Computed values

Q: What does r²SCAN give for V<sub>3</sub>Pd<sub>7</sub> (C2/m)?
A: The DOS at E<sub>F</sub> is 0.78 per eV per atom.

Q: What does r²SCAN give for Rh<sub>14</sub>IrPt (Amm2)?
A: The DOS at E<sub>F</sub> is 1.37 per eV per atom.

Task: estimate the r²SCAN result for thallium sesquioxide (Tl<sub>2</sub>O<sub>3</sub>) (R-3c).
Answer: DOS at E<sub>F</sub> 0.045 per eV per atom

Q: What does r²SCAN give for PrRu4As12 (Im-3)?
A: The DOS at E<sub>F</sub> is 0.39 per eV per atom.

Task: estimate the r²SCAN+rVV10 result for HgAs<sub>2</sub> (C2/m).
Answer: DOS at E<sub>F</sub> 0.11 per eV per atom

Task: estimate the r²SCAN+rVV10 result for Sc<sub>6</sub>Sn<sub>2</sub>BiTe<sub>3</sub> (C2/m).
Answer: DOS at E<sub>F</sub> 0.25 per eV per atom

Task: estimate the r²SCAN result for YNi<sub>2</sub>Zn (P6<sub>3</sub>/mmc).
Answer: DOS at E<sub>F</sub> 0.54 per eV per atom

Q: What does r²SCAN give for Zr<sub>2</sub>NbGa (P4/mmm)?
A: The DOS at E<sub>F</sub> is 1.11 per eV per atom.

Q: What does r²SCAN+rVV10 give for Na<sub>2</sub>CaUTe<sub>4</sub> (P2/m)?
A: The DOS at E<sub>F</sub> is 0.27 per eV per atom.

Task: estimate the r²SCAN result for ScAgIn (P6<sub>3</sub>/mmc).
Answer: DOS at E<sub>F</sub> 0.60 per eV per atom

Task: estimate the r²SCAN result for CaRh<sub>2</sub> (P6<sub>3</sub>/mmc).
Answer: DOS at E<sub>F</sub> 0.62 per eV per atom

Q: What does r²SCAN give for Hf2Ni2Cu (P4/mbm)?
A: The DOS at E<sub>F</sub> is 0.63 per eV per atom.

Q: What does r²SCAN give for CaZn2GaAl (I-4m2)?
A: The DOS at E<sub>F</sub> is 0.34 per eV per atom.

Q: What does r²SCAN give for AgGaSn (Imm2)?
A: The DOS at E<sub>F</sub> is 0.27 per eV per atom.

Q: What does r²SCAN give for Ba<sub>2</sub>SbO<sub>5</sub> (Pnma)?
A: The DOS at E<sub>F</sub> is 0.47 per eV per atom.

Task: estimate the r²SCAN result for Mg<sub>2</sub>In<sub>8</sub>Sn (C2/m).
Answer: DOS at E<sub>F</sub> 0.43 per eV per atom